1. Pa3N4 (I-43d): DFT (r2SCAN) volume of the unit cell 384.2 Å³, number of formula units Z 4
2. IrLa2Ca (R3m, no. 160): optB88-vdW volume of the unit cell (hexagonal axes, Z = 3) 423.6 Å³, volume per atom 35.30 Å³
3. Al8Cd16CuAg7S32 (I-42m, no. 121): r²SCANh volume of the unit cell 2947 Å³, number of atoms in the cell 128
4. AlFe2La2SiC (Cm, no. 8): DFT (r2SCAN) volume of the unit cell 256.8 Å³, number of atoms in the cell 14, volume per atom 18.35 Å³